Calculated properties

* tritin tetroxide (P42/mbc), temperature: 300: derived from AMSET without the carriers' screening of phonons (r2SCAN's bands fitted to HSE06's, with spin-orbit coupling), and from the phonons' Boltzmann equation (r2SCAN) maximum p-type thermoelectric figure of merit at 900 K (κ_L scaled from 300 K) 0.17